DFT results

Formula  Symmetry  Case  Theory  Magnetic moment within the atomic spheres of the uppermost Ti atoms [Bohr magnetons]
monoclinic Ti$_2$Te$_3$  P2$_1$/m  (1 0 $\bar{1}$) slab, outermost layer Te, subsurface Te and TiTe  r²SCAN+rVV10  0.81